DFT results

At the r2SCAN level, orthorhombic BaPtAl2 (#63) shows a DOS at the Fermi level (SOC included) of 0.53 per eV per atom.